First-principles data

With r2SCAN+U, we obtain for MnFe₃(PO₄)₄ (Pmn2₁, #31) a cell volume V of 549.1 Å³ and a number of atoms in the cell of 48.
Calculations on SiSSe (C2/m, #12) with r2SCAN+D3(BJ) yield a cell volume V of 314.1 Å³ and a number of atoms in the cell of 12.